Ga<sub>24</sub>ReB<sub>7</sub>N<sub>32</sub> (space group P1)
functional: r2SCAN meta-GGA
magnetic moment: 0.00 μB per formula unit

Ti<sub>2</sub>CrB<sub>6</sub> (space group P6/mmm)
functional: r2SCAN meta-GGA
remark: the magnetic order is undecided
total spin moment per formula unit: 0.00 μB

Ba<sub>2</sub>FeGe<sub>2</sub>O<sub>7</sub> (space group P-42<sub>1</sub>m)
functional: r2SCAN+U
net magnetic moment: 0.00 μB per formula unit

SrYB4 (space group P6/mmm, no. 191)
functional: r2SCAN meta-GGA
magnetic moment per formula unit: 0.00 μB

Fe3Pd3PtNi2 (space group Cm)
functional: optB88-vdW
remark: another spin order may be lower
magnetic moment: 11.55 μB/formula unit

Co<sub>5</sub>NiAl<sub>6</sub> (space group Cmmm)
functional: r2SCAN meta-GGA
magnetic moment: 0.07 μB per formula unit

MgSiAsP (space group I2<sub>1</sub>2<sub>1</sub>2<sub>1</sub>)
functional: r2SCAN+rVV10
net moment per formula unit: 0.00 μB

ZnH(OH) (space group P3m1)
functional: r2SCAN meta-GGA
magnetic moment: 0.00 μB/formula unit